DFT results

1. BaBi2B4O10 (space group P21/c), V on Bi's site, site 4e at 0.27 0.65 0.63: HSE06 (2+/+) defect level above the top of the valence band 1.57 eV, (2+/+) defect level below the bottom of the conduction band 3.13 eV, (+/0) defect level above the top of the valence band 1.69 eV, (+/0) defect level below the bottom of the conduction band 3.01 eV, (0/−) defect level above the top of the valence band 3.15 eV, (0/−) defect level below the bottom of the conduction band 1.55 eV